Computed values

Calculations on Ca2RuZnN (space group P4/mmm) with r2SCAN yield a ΔE_hull of 86 meV/atom, an energy of cohesion of 3.84 eV per atom, a N(EF) of 0.44 per eV per atom, an unenhanced Sommerfeld coefficient γ of 5.25 mJ/(mol K²) and a mass per unit volume of 4.62 g/cm³.
With PBEsol+DMFT, we obtain for rhombohedral Ga4NiPt2Y (space group R-3m) a linear specific heat coefficient γ of 8.544 mJ/(mol K²).
With r2SCAN, we obtain for tetragonal PtRuZr6 (space group I4/mmm) a ΔE_hull of 82 meV/atom, an energy of cohesion of 6.18 eV per atom, a N(EF) of 1.01 per eV per atom, an unenhanced Sommerfeld coefficient γ of 19.04 mJ/(mol K²), a mass per unit volume of 8.57 g/cm³ and an energy of formation including the spin-orbit interaction of -0.410 eV per atom.
Calculations on Co6BPb2 (space group P-62m) with PBEsol+DMFT yield a linear specific heat coefficient γ of 129.51 mJ/(mol K²).